| Formula | Space group | Method | Result |
|---|---|---|---|
| PdBaSi | #198 | DFT (r2SCAN) | magnetic moment 0.00 μB per formula unit |
| Al6CuNi3 | #156 | DFT (r2SCAN) | magnetic moment 0.00 μB/formula unit |